Simulation summary

DFT (r2SCAN) predicts that In2NiMg2 (space group #72) has a hyperbolic bandwidth of 0.00 eV and a ⟨ε_2^inter⟩ (800–2500 nm) of 46.
DFT (r2SCAN) predicts that RhSrSi2 (space group #166) has a hyperbolic bandwidth of 0.00 eV and a ⟨ε_2^inter⟩ (800–2500 nm) of 21.
DFT (r2SCAN) predicts that BaRh5Sb3 (space group Cmcm) has a hyperbolic bandwidth of 0.00 eV and a ⟨ε_2^inter⟩ (800–2500 nm) of 36.
DFT (r2SCAN) predicts that RhTa3 (space group #123) has a hyperbolic bandwidth of 0.00 eV and a ⟨ε_2^inter⟩ (800–2500 nm) of 53.